Computed values

Task: estimate the DFT (r2SCAN) result for Ag2Al2Se3S in C2.
Answer: directionally averaged linear thermal expansion coefficient αL at 100 K 2.6 10⁻⁶/K, directionally averaged linear thermal expansion coefficient αL at 200 K 5.3 10⁻⁶/K, directionally averaged linear thermal expansion coefficient αL at 300 K 6.3 10⁻⁶/K, directionally averaged linear thermal expansion coefficient αL at 400 K 6.7 10⁻⁶/K, directionally averaged linear thermal expansion coefficient αL at 500 K 6.9 10⁻⁶/K and directionally averaged linear thermal expansion coefficient αL at 700 K 7.1 10⁻⁶/K

Task: estimate the DFT (r2SCAN) result for WC-type NbN in P6̄m2, no. 187.
Answer: directionally averaged linear thermal expansion coefficient αL at 100 K 1.1 10⁻⁶/K, directionally averaged linear thermal expansion coefficient αL at 200 K 3.2 10⁻⁶/K, directionally averaged linear thermal expansion coefficient αL at 300 K 4.4 10⁻⁶/K, directionally averaged linear thermal expansion coefficient αL at 400 K 5.1 10⁻⁶/K, directionally averaged linear thermal expansion coefficient αL at 500 K 5.4 10⁻⁶/K and directionally averaged linear thermal expansion coefficient αL at 700 K 5.7 10⁻⁶/K
In experiments on NbN (cubic B1, Fm-3m), the linear thermal expansion coefficient is 10 10⁻⁶/K (273 to 1273 K).

Q: What does DFT (r2SCAN) give for α-AgGaO₂ in R3̄m, no. 166?
A: The directionally averaged linear thermal expansion coefficient αL at 100 K is 3.3 10⁻⁶/K, the directionally averaged linear thermal expansion coefficient αL at 200 K is 6.4 10⁻⁶/K, the directionally averaged linear thermal expansion coefficient αL at 300 K is 8.0 10⁻⁶/K, the directionally averaged linear thermal expansion coefficient αL at 400 K is 8.8 10⁻⁶/K, the directionally averaged linear thermal expansion coefficient αL at 500 K is 9.2 10⁻⁶/K and the directionally averaged linear thermal expansion coefficient αL at 700 K is 9.7 10⁻⁶/K.

Q: What does DFT (r2SCAN) give for Be₂SnGeAs₄ in I4̄, no. 82?
A: The directionally averaged linear thermal expansion coefficient αL at 100 K is 2.2 10⁻⁶/K, the directionally averaged linear thermal expansion coefficient αL at 200 K is 5.0 10⁻⁶/K, the directionally averaged linear thermal expansion coefficient αL at 300 K is 6.4 10⁻⁶/K, the directionally averaged linear thermal expansion coefficient αL at 400 K is 7.1 10⁻⁶/K, the directionally averaged linear thermal expansion coefficient αL at 500 K is 7.4 10⁻⁶/K and the directionally averaged linear thermal expansion coefficient αL at 700 K is 7.7 10⁻⁶/K.

Task: estimate the DFT (r2SCAN) result for ZnBe₃Te₄ in P4̄3m, no. 215.
Answer: directionally averaged linear thermal expansion coefficient αL at 100 K 3.6 10⁻⁶/K, directionally averaged linear thermal expansion coefficient αL at 200 K 7.1 10⁻⁶/K, directionally averaged linear thermal expansion coefficient αL at 300 K 8.7 10⁻⁶/K, directionally averaged linear thermal expansion coefficient αL at 400 K 9.5 10⁻⁶/K, directionally averaged linear thermal expansion coefficient αL at 500 K 9.9 10⁻⁶/K and directionally averaged linear thermal expansion coefficient αL at 700 K 10.3 10⁻⁶/K

Task: estimate the DFT (r2SCAN) result for stannite Cu₂HgSnSe₄ in I4̄2m, no. 121.
Answer: directionally averaged linear thermal expansion coefficient αL at 100 K 5.9 10⁻⁶/K, directionally averaged linear thermal expansion coefficient αL at 200 K 8.9 10⁻⁶/K, directionally averaged linear thermal expansion coefficient αL at 300 K 9.7 10⁻⁶/K, directionally averaged linear thermal expansion coefficient αL at 400 K 10.0 10⁻⁶/K, directionally averaged linear thermal expansion coefficient αL at 500 K 10.1 10⁻⁶/K and directionally averaged linear thermal expansion coefficient αL at 700 K 10.3 10⁻⁶/K

Q: What does DFT (r2SCAN) give for EuFe2As2 in I4/mmm?
A: The directionally averaged linear thermal expansion coefficient αL at 100 K is 11.2 10⁻⁶/K, the directionally averaged linear thermal expansion coefficient αL at 200 K is 14.1 10⁻⁶/K, the directionally averaged linear thermal expansion coefficient αL at 300 K is 14.8 10⁻⁶/K, the directionally averaged linear thermal expansion coefficient αL at 400 K is 14.9 10⁻⁶/K, the directionally averaged linear thermal expansion coefficient αL at 500 K is 14.9 10⁻⁶/K and the directionally averaged linear thermal expansion coefficient αL at 700 K is 14.8 10⁻⁶/K.

Q: What does DFT (r2SCAN) give for G-phase Zr₆Co₇Al₁₆?
A: The directionally averaged linear thermal expansion coefficient αL at 1000 K is 9.3 10⁻⁶/K and the directionally averaged linear thermal expansion coefficient αL at 1300 K is 9.3 10⁻⁶/K.

Task: estimate the DFT (r2SCAN) result for wurtzite AlN in P6₃mc, no. 186.
Answer: directionally averaged linear thermal expansion coefficient αL at 1000 K 5.7 10⁻⁶/K and directionally averaged linear thermal expansion coefficient αL at 1300 K 5.9 10⁻⁶/K

Q: What does DFT (r2SCAN) give for LaYO₂(O₂) in Cm, no. 8?
A: The directionally averaged linear thermal expansion coefficient αL at 100 K is 4.2 10⁻⁶/K, the directionally averaged linear thermal expansion coefficient αL at 200 K is 7.9 10⁻⁶/K, the directionally averaged linear thermal expansion coefficient αL at 300 K is 9.4 10⁻⁶/K, the directionally averaged linear thermal expansion coefficient αL at 400 K is 10.0 10⁻⁶/K, the directionally averaged linear thermal expansion coefficient αL at 500 K is 10.4 10⁻⁶/K and the directionally averaged linear thermal expansion coefficient αL at 700 K is 10.7 10⁻⁶/K.

Task: estimate the DFT (r2SCAN) result for CuAu-type CuInS₂.
Answer: directionally averaged linear thermal expansion coefficient αL at 100 K 4.0 10⁻⁶/K, directionally averaged linear thermal expansion coefficient αL at 200 K 7.8 10⁻⁶/K, directionally averaged linear thermal expansion coefficient αL at 300 K 9.0 10⁻⁶/K, directionally averaged linear thermal expansion coefficient αL at 400 K 9.5 10⁻⁶/K, directionally averaged linear thermal expansion coefficient αL at 500 K 9.7 10⁻⁶/K and directionally averaged linear thermal expansion coefficient αL at 700 K 9.9 10⁻⁶/K

Task: estimate the DFT (r2SCAN) result for La₅Ru₃Al₂ in I2₁3, no. 199.
Answer: directionally averaged linear thermal expansion coefficient αL at 100 K 9.9 10⁻⁶/K, directionally averaged linear thermal expansion coefficient αL at 200 K 11.6 10⁻⁶/K, directionally averaged linear thermal expansion coefficient αL at 300 K 12.0 10⁻⁶/K, directionally averaged linear thermal expansion coefficient αL at 400 K 12.1 10⁻⁶/K, directionally averaged linear thermal expansion coefficient αL at 500 K 12.2 10⁻⁶/K and directionally averaged linear thermal expansion coefficient αL at 700 K 12.3 10⁻⁶/K

Q: What does DFT (r2SCAN) give for Hf3GeO8 in P-43m?
A: The directionally averaged linear thermal expansion coefficient αL at 1000 K is 7.8 10⁻⁶/K and the directionally averaged linear thermal expansion coefficient αL at 1300 K is 7.9 10⁻⁶/K.

Task: estimate the DFT (r2SCAN) result for MoN in P6₃/mmc, no. 194.
Answer: directionally averaged linear thermal expansion coefficient αL at 1300 K 9.1 10⁻⁶/K

Task: estimate the r2SCAN+rVV10 result for α-MoTe₂.
Answer: directionally averaged linear thermal expansion coefficient αL at 100 K 6.7 10⁻⁶/K, directionally averaged linear thermal expansion coefficient αL at 200 K 8.1 10⁻⁶/K, directionally averaged linear thermal expansion coefficient αL at 300 K 8.5 10⁻⁶/K, directionally averaged linear thermal expansion coefficient αL at 400 K 8.6 10⁻⁶/K, directionally averaged linear thermal expansion coefficient αL at 500 K 8.7 10⁻⁶/K and directionally averaged linear thermal expansion coefficient αL at 700 K 8.8 10⁻⁶/K